Li [Fm-3m], (100) surface
functional: RPBE
remark: on (100), with the saddle 0.18 eV below the gas
Ea(H₂O(g) dissociative adsorption, RPBE): 0.00 eV